compound & space group & method & remark & result \\
\hline
cubic SnRbI3 & Pm-3m, cubic & r2SCAN+rVV10 & - & net moment per formula unit 0.00 μB \\
orthorhombic MnBaSi & Cmcm, orthorhombic & r2SCAN+rVV10 & - & magnetic moment per formula unit 0.00 μB \\
cubic SnCoTiY & F-43m, cubic & r²SCAN & - & net magnetic moment 1.89 μB per formula unit \\
cubic PtPdBa2 & Fm-3m, cubic & PBE & - & total magnetic moment 0.00 μB/formula unit \\
orthorhombic Sn3Fe2Mn & Cmmm, orthorhombic & r²SCAN & - & magnetic moment 7.64 μB/formula unit \\
AgAuIn3AsTe4 & C2 & r2SCAN+rVV10 & - & magnetic moment 0.00 μB/formula unit \\
ZrFe2H4 & I41/a & r²SCAN & - & magnetic moment per formula unit 5.47 μB \\
monoclinic Y3BaSi2 & P21/m, monoclinic & r²SCAN & - & net moment per formula unit 2.92 μB \\
monoclinic Pt2Co2Rh & C2/m, monoclinic & PBEsol+SOC & another spin order may be lower & total spin moment per formula unit 4.87 μB \\
orthorhombic Sc3O4Br & Cmcm, orthorhombic & r²SCAN & - & magnetic moment 0.00 μB/formula unit \\
tetragonal Pd2RbGe2 & I4/mmm, tetragonal & r²SCAN & - & magnetic moment 0.00 μB per formula unit \\
CuRhF6 & P-31c & GAM & - & net moment per formula unit 2.0 μB \\